Calculated properties

When KCuInCl5 (C2/c) is calculated with r2SCAN+rVV10, the average Bader charge of K is 0.87 e, the average Bader charge of Cu is 0.70 e, the average Bader charge of In is 1.71 e and the average Bader charge of Cl is -0.66 e.
We ran HSE06 with spin–orbit coupling on free carriers (electrons) in Ba2CaSnSe4 (P2/m) and found that its (S²σ/τ)_max at T = 300 K subject to abs(S) ≥ 100 μV/K is 12 ×10¹⁰ W/(m K² s).
We ran r²SCAN on Y2CoNiZn (Imm2) and found that its volume dependence of the magnetic moment, ∂ln m/∂ln V is 2.46 and its bulk modulus is 87.5 GPa.
We ran r²SCAN on B20 RhSi (P213) and found that its magnetic moment is 0.00 μB per atom.
We ran r²SCAN on Sr3(SeO3)2I2 (C2) and found that its average Bader volume per Sr atom is 17.9 Å³, its average Bader volume per Se atom is 17.3 Å³, its average Bader volume per I atom is 48.3 Å³ and its average Bader volume per O atom is 15.8 Å³.
When free carriers (electrons) in RbCdAuS2 (Pcca) is calculated with HSE06 with spin–orbit coupling, the Seebeck coefficient S at T = 600 K and doping concentration 1e+18 cm⁻³ is -531 μV K⁻¹, the Seebeck coefficient S at T = 600 K and doping concentration 1e+19 cm⁻³ is -335 μV K⁻¹, the Seebeck coefficient S at T = 600 K and doping concentration 1e+20 cm⁻³ is -156 μV K⁻¹ and the Seebeck coefficient S at T = 600 K and doping concentration 1e+21 cm⁻³ is -50 μV K⁻¹.
We ran r²SCAN on a disordered solid solution of Sr(RuxSb1−x)2O6 (x = 0.75) (P-31m) and found that its formation energy per atom is -1.76 eV per atom.
We ran r²SCAN on Na3PaS4 (P2/c) and found that its formation energy per atom is -1.70 eV per atom.
We ran r2SCAN+rVV10 on Sr2ZnBi2 (Cmc21) and found that its elastic stiffness constant C44 is 14.6 GPa, its elastic stiffness constant C55 is 26.7 GPa and its elastic stiffness constant C66 is 32.6 GPa.
When RbKNaP (P63mc) is calculated with GGA-PBEsol, the Debye temperature from elastic constants is 216.9 K.
We ran r2SCAN with spin–orbit coupling on Ag9GaS6 (P1) (remark: The undoped crystal's own electrons and holes change the coefficient by 10 μV/K or more up to 10¹⁹ per cm³ at 600 K and up to 10²⁰ at 900 K, and the second set's often at heavier doping and lower temperature too. Those values, of which some even have their sign reversed, hang on the gap, and on giving electrons and holes the same relaxation time. r2SCAN usually makes a gap too narrow. HSE06 gives these bands a gap of 0.89 eV) and found that its undoped electrical conductivity over relaxation time along the best-conducting direction at 300 K is 0.0022 ×10¹⁸ per Ω m s, its undoped electrical conductivity over relaxation time along the best-conducting direction at 600 K is 0.20 ×10¹⁸ per Ω m s, its undoped electrical conductivity over relaxation time along the best-conducting direction at 900 K is 1.1 ×10¹⁸ per Ω m s, its undoped electrical conductivity normalised by relaxation time τ (second principal axis, 300 K) is 0.0018 ×10¹⁸ per Ω m s, its undoped electrical conductivity normalised by relaxation time τ (second principal axis, 600 K) is 0.17 ×10¹⁸ per Ω m s and its undoped electrical conductivity normalised by relaxation time τ (second principal axis, 900 K) is 0.93 ×10¹⁸ per Ω m s.
When Ca8AgIn2 (C2/m) is calculated with r²SCAN, the elastic stiffness constant C46 is 3.2 GPa.
When LiMg2Tl (Fm-3m) is calculated with r²SCAN, the calculated SOC-corrected band gap is 0.00 eV.
When amorphous Hf50Zr36Mg14 oxide is calculated with r²SCAN (remark: a learned potential made the glass), the ε(0) is 19.156.
When CaBi2ScO6 (R3) is calculated with r²SCAN, the electron occupation of the 2p subshell per oxygen atom is 5.0 and the O 2p-band center vs. VBM (occupied states) is -2.80 eV.
When CsCaYI6 (P-31c) is calculated with r2SCAN+rVV10, the minimum yttrium–iodine bond distance d_min is 3.03 angstrom, the minimum calcium–iodine bond distance d_min is 3.12 angstrom and the minimum cesium–iodine bond distance d_min is 3.75 angstrom.
We ran r2SCAN with spin–orbit coupling on holes in AgSeF5 (Cc) (remark: The holes are so heavy that they may hop rather than move in bands, which the calculation assumes) and found that its maximum PF/τ at 300 K is 6.5 ×10¹⁰ W/(m K² s).
We ran r²SCAN on Cs2NaIrH6 (P-3m1) and found that its electron density-of-states effective mass is 0.47 m_0, its CB effective density of states at 300 K is 8.1e+18 cm^-3, its energy offset of the second conduction band from the first is 1.43 eV, its effective mass (holes) is 18 m_0, its DOS effective mass m*_DOS (holes) is 26 m_0 and its N_V (300 K) is 3.3e+21 cm^-3.
We ran r2SCAN+rVV10 on the cubic SrF2(110)/monoclinic MgV2O6(001) interface and found that its separation work is 0.539 J m⁻², its shortest interfacial contact distance is 1.85 angstrom and its interface dipole (ID) is -1.64 eV.
We ran r²SCAN on dilute-limit Cu incorporation in ScAu (Pm-3m) (remark: it replaces Au; with a chemical potential of -1.28 eV for the replaced atom) and found that its solution enthalpy referenced to the pure solute element is -0.17 eV.
We ran r²SCAN on VCrFeSi (F-43m) and found that its abs. cross section per particle volume (small sphere in water, 400–700 nm) is 5.9 μm²/μm³ and its abs. cross section per particle volume (small sphere in water, 700–1350 nm) is 2.5 μm²/μm³.
When Sc2RhPt (P4/mmm) is calculated with r²SCAN, the cell volume per atom is 17.1 A^3/atom.
We ran r2SCAN+rVV10 on Sr2SbAs2 (P4/mbm) and found that its ε′(633 nm) is -2.3 and its imaginary part of the dielectric function at 633 nm is 15.
We ran r²SCAN on the (112) surface of Mn5Ga3 (P4/mmm) and found that its E_vac − E_F is 4.49 eV.
When Ba6SrCa2Zn3 (Cmm2) (+3% biaxial strain in the (001) plane) is calculated with r²SCAN, the wavenumber of the lowest-lying optical phonon at the Brillouin zone centre (negative if imaginary) is 29.30 1/cm.
When CsRb2Ca2Br7 (I4/mmm) is calculated with r2SCAN+rVV10 shifted to the HSE06 gap, the long-wavelength limit of the optical refractive index n_∞ is 1.69, the ion-clamped dielectric constant is 2.85, the refractive index at a wavelength of 589 nm is 1.72, the birefringence in the long-wavelength limit is 0.004, the optical birefringence at 589 nm is 0.004 and the Abbe coefficient is 35.
We ran r²SCAN on Pd2ZrSi (Cmcm) and found that its DOS at E_F is 0.57 per eV per atom.
We ran HSE on MgZr2Pt4Zn (R3m) (R3m order with 50% unlike pairs) and found that its calculated band gap E_g is 0.00 eV.
When Ag2ScGaSe2Te2 (C2) is calculated with PET-MAD-S 1.6 (machine-learned potential), the formation energy per atom is -0.69 eV per atom.
We ran derived from HSE06, and from the study of self-trapping (r2SCAN+rVV10, with the carrier's self-interaction removed), with any spin-orbit correction on Li7MgSi8O7N9 (P1) and found that its calculated band gap (including any spin-orbit correction) minus the self-trapped hole level depth is 3.50 eV.
When (H3O)SO3Cl (Pnma) is calculated with r2SCAN+rVV10, the energy above the convex hull is 0.0 meV/atom, the cohesive energy per atom is 3.65 eV per atom and the theoretical density is 2.06 g/cm^3.
When amorphous Hf0.47Zr0.4Ti0.13O2 is calculated with r2SCAN+rVV10 (remark: a learned potential made the glass; this method failed its lab check; its conductivities tend to be low), the 100 K thermal conductivity by the Allen-Feldman (AF) method is 0.434 W/m·K, the 150 K thermal conductivity by the Allen-Feldman (AF) method is 0.627 W/m·K, the 200 K thermal conductivity by the Allen-Feldman (AF) method is 0.773 W/m·K, the 250 K thermal conductivity by the Allen-Feldman (AF) method is 0.878 W/m·K, the 400 K thermal conductivity by the Allen-Feldman (AF) method is 1.05 W/m·K and the 500 K thermal conductivity by the Allen-Feldman (AF) method is 1.10 W/m·K.